First-principles data

r2SCAN+rVV10 gives Rb2Pm2PaS6 in C2/m a formation energy of -2.07 eV/atom.
r2SCAN gives KCaCoH6 in F-43m a formation energy of -0.43 eV/atom.
r2SCAN gives ZrCuP in I4/mmm a formation energy of -0.94 eV/atom.
r2SCAN gives Ti6TaBi in Amm2 a formation energy of -0.04 eV/atom.
HSE06 gives MgZnGeO4 in Imma a formation energy of -2.01 eV/atom.
r2SCAN+rVV10 predicts that ZrP2S6 in C2/m has a formation energy of -0.70 eV/atom.
mBEEF gives 1T-Lu2CCl2 in P-3m1 (remark: doubtful: it includes the strain energy of another functional's geometry) a formation energy of -1.73 eV/atom.
r2SCAN gives a random alloy of NbxGd1−xB2 (x = 0.5) in P6/mmm a formation energy of -0.66 eV/atom.
r2SCAN predicts that BaP2TeS8 in R-3 has a formation energy of -0.56 eV/atom.
HSE06 gives RbTiTaO5 in Pnma a formation energy of -2.91 eV/atom.
r2SCAN predicts that Zr3Zn2 in P42/mnm has a formation energy of -0.23 eV/atom.
r2SCAN+D4 gives BaZnCO3F2 in P63/m a formation energy of -2.61 eV/atom.
r2SCAN+U gives RbK2Mn2F7 in I4/mmm a formation energy of -3.02 eV/atom.
r2SCAN gives Ca3PuHf2N6 in C2/m a formation energy of -1.68 eV/atom.
r2SCAN+rVV10 predicts that Y8Bi3SbTe4 in R-3m has a formation energy of -1.41 eV/atom.
TM gives Ca4Zn2N2BiSb in P4/mmm a formation energy of -0.72 eV/atom.
HSE06 predicts that Mo3Rh in Immm has a formation energy of 0.11 eV/atom.
r2SCAN+rVV10 predicts that Bi3SbS6 in P21/m has a formation energy of -0.39 eV/atom.
r2SCAN gives IrPt5Cu4 in P4/mmm a formation energy of -0.10 eV/atom.
r2SCAN+U predicts that Sr3MnO5 in I4/mmm has a formation energy of -2.58 eV/atom.
r2SCAN+U gives CuMn2O6 in P-31m a formation energy of -1.25 eV/atom.
LDA predicts that KLaSn2O6 in Imm2 has a formation energy of -2.33 eV/atom.
r2SCAN predicts that D023 MgAg3 has a formation energy of -0.13 eV/atom.
vdW-DF3-opt2 gives alpha-CsCl a formation energy of -2.18 eV/atom. Experimentally, it has a formation enthalpy of -106.6 kcal/mol (298 K).